Computed values

[HSEsol] Ir4PdAuZn6 in I4/mmm: volume of the conventional unit cell (24 atoms) = 326.4 Å³, volume per atom = 13.60 Å³
[GGA-PBEsol] MgAsP in C222: cell volume V = 537.7 Å³, number of formula units Z = 8
[PET-OMAD-S+D3(BJ) (machine-learned potential)] 6R-PbI2: cell volume V (hexagonal axes, 9 atoms) = 340.3 Å³
[AM05] Pb2Zr2N3F3 in Pmmm: conventional cell volume = 148.0 Å³, number of formula units Z = 1, volume per atom = 14.80 Å³
[r²SCAN] NiSi4 in P3m1: unit cell volume = 159.3 Å³, number of formula units Z = 2
[MACE-MPA-0 (machine-learned potential)] Sc4AlN5 in R-3m: cell volume V (hexagonal axes) = 326.9 Å³, number of formula units Z = 3, volume per atom = 10.90 Å³
[GGA-PBEsol] Pd2Ag7 in P-31m: unit cell volume (Z = 1) = 144.8 Å³
[r²SCAN] Ta4Pd in Fmmm: conventional cell volume = 346.6 Å³, number of formula units Z = 4
[HSE06] RhGa2Al6 in P-62m: cell volume V (9 atoms) = 147.3 Å³, volume per atom = 16.37 Å³
[GGA-PBEsol] tetragonal rutile SnO2: cell volume V = 72.69 Å³, number of formula units Z = 2
[HSEsol] FeSiO3 in Pbca: conventional cell volume (Z = 16) = 860.8 Å³, volume per atom = 10.76 Å³
[GGA-PBEsol] In4B2As5P in P1: cell volume V (12 atoms) = 264.1 Å³